Calculated properties

Hg$_{2}$ZnS$_{2}$Se (No. 36) by GGA-PBEsol → cell volume V (Z = 4) 580.9 Å³, volume per atom 24.21 Å³